Calculated properties

| Crystal | Space group | Theory | Result |
|---|---|---|---|
| Sr2ScOsO6 double perovskite | - | r2SCAN+rVV10 | unit-cell volume (20 atoms) 253.0 Å³ |
| silicon carbide | P-6m2 | SevenNet-l3i5 (machine-learned potential) | unit-cell volume 16.55 Å³; number of formula units Z 1 |
| Cr2VTe4 | C2/m | r2SCAN meta-GGA | unit-cell volume 350.8 Å³; number of atoms in the cell 14 |
| Cu3AsP | P-3m1 | r2SCAN+rVV10 | unit-cell volume (80 atoms) 1180 Å³ |
| Ga4 P1 Sb3 | P-43m | r2SCAN meta-GGA | unit-cell volume 211.9 Å³; number of formula units Z 1; volume per atom 26.49 Å³ |
| Bi1 S1 Te1 | C2/m | DFT-LDA | unit-cell volume 350.5 Å³; number of atoms in the cell 12; volume per atom 29.21 Å³ |
| Cu1 Ga1 Pt1 Zn1 | F-43m | DFT (PBEsol) | unit-cell volume 217.3 Å³; number of formula units Z 4 |
| ordered Ge0.25Si0.75 | P-4m2 | rSCAN | unit-cell volume (4 atoms) 82.98 Å³ |
| La2Ni | C2/m | r2SCAN meta-GGA | unit-cell volume 339.2 Å³; number of formula units Z 4; volume per atom 28.27 Å³ |
| Ag1 Br6 Li2 Sb1 | R3 | r2SCAN+rVV10 | unit-cell volume (hexagonal axes, 30 atoms) 789.6 Å³; volume per atom 26.32 Å³ |
| Na2 Sc1 Se4 Tb1 | P2/m | r2SCAN meta-GGA | unit-cell volume (Z = 1) 195.0 Å³; volume per atom 24.38 Å³ |
| Ga2 Ru1 | P4/mmm | DFT (PBEsol) | unit-cell volume (Z = 1) 47.97 Å³; volume per atom 15.99 Å³ |